DFT results

With SOGGA, we obtain for Zn₂HgSe₂Te (No. 8) (+0.75% shear deformation between [100] and [010]) a lowest zone-center optical phonon frequency (negative if imaginary) of 18.40 cm-1.